First-principles data

Q: What does HSE06 give for Ba3Mo2O9 (space group Cm)?
A: The unit-cell volume is 409.4 Å³ and the number of formula units Z is 2.

Q: What does r2SCAN give for Mg3Au2Ag2 (space group R-3m, No. 166)?
A: The volume of the unit cell (hexagonal axes, Z = 3) is 372.0 Å³ and the volume per atom is 17.71 Å³.

Q: What does PBEsol give for Ga2AlPAs2 (space group I-4m2, No. 119)?
A: The unit cell volume (12 atoms) is 262.4 Å³.

Task: estimate the r2SCAN+rVV10 result for K2LaSb4O12Cl (space group R-3).
Answer: volume of the conventional unit cell (hexagonal axes, 60 atoms) 1007 Å³

Q: What does LDA give for MoReS2Se2 (space group P-6m2)?
A: The cell volume V (Z = 1) is 109.0 Å³.

Task: estimate the HSE12s result for WMoSi2 (space group P21/m, No. 11).
Answer: unit cell volume 110.5 Å³, number of formula units Z 2 and volume per atom 13.81 Å³

Task: estimate the r2SCAN result for Rh6CuZn (space group C2/m).
Answer: cell volume (16 atoms) 214.6 Å³

Q: What does PET-OMAD-S+D3(BJ) (machine-learned potential) give for ZrSSe (space group C2/m, No. 12)?
A: The unit cell volume is 259.2 Å³, the number of formula units Z is 4 and the volume per atom is 21.60 Å³.

Q: What does vdW-DF3-opt1 give for cubic perovskite KTaO3?
A: The volume of the conventional unit cell is 63.65 Å³, the number of formula units Z is 1 and the volume per atom is 12.73 Å³.

Q: What does HSE06 give for BaSrSnGe (space group Amm2, No. 38)?
A: The volume of the unit cell is 274.6 Å³ and the number of formula units Z is 2.

Task: estimate the PBE result for LaNi2P2 (space group I4/mmm, No. 139).
Answer: unit cell volume (Z = 2) 155.2 Å³

Q: What does PET-OMat-S (machine-learned potential) give for VCo4Ge6 (space group I-42m, No. 121)?
A: The unit cell volume (Z = 2) is 322.5 Å³.

Task: estimate the rev-vdW-DF2 result for TiSnPtS6 (space group R3, No. 146).
Answer: conventional cell volume (hexagonal axes) 565.5 Å³ and number of formula units Z 3

Task: estimate the LAK result for ScAuAg (space group P4/mmm, No. 123).
Answer: cell volume V (6 atoms) 117.7 Å³

Task: estimate the rev-vdW-DF2 result for BaIn2Se2 (space group R-3m, No. 166).
Answer: unit cell volume (hexagonal axes) 478.4 Å³ and number of atoms in the cell 15

Task: estimate the B1WC result for Ag2CdGeS2Se2 (space group Fmm2, No. 42).
Answer: unit-cell volume (32 atoms) 762.9 Å³

Task: estimate the rev-vdW-DF2 result for ClF (space group Cmc21, No. 36).
Answer: unit-cell volume (Z = 4) 164.6 Å³ and volume per atom 20.57 Å³

Task: estimate the r2SCAN+D3(BJ) result for SbCl5 (space group P21/c, No. 14).
Answer: unit cell volume (48 atoms) 1315 Å³

Task: estimate the r2SCAN result for Hf4CAs2N (space group P-3m1, No. 164).
Answer: volume of the conventional unit cell (8 atoms) 124.3 Å³

Task: estimate the OFR2 result for MoIr3 (space group P63/mmc).
Answer: unit-cell volume 114.4 Å³ and number of atoms in the cell 8

Task: estimate the PBEsol result for ScZrIr2 (space group Cmmm, No. 65).
Answer: cell volume (8 atoms) 134.8 Å³

Task: estimate the r2SCAN+rVV10 result for K2Sn2S5 (space group C2/c, No. 15).
Answer: unit-cell volume (36 atoms) 939.6 Å³

Q: What does r2SCAN+U give for Mn2InTaO6 (space group R3, No. 146)?
A: The volume of the unit cell (hexagonal axes) is 357.6 Å³, the number of atoms in the cell is 30 and the volume per atom is 11.92 Å³.

Q: What does r2SCAN+rVV10 give for MnU2O6 (space group Immm, No. 71)?
A: The volume of the unit cell (18 atoms) is 220.5 Å³.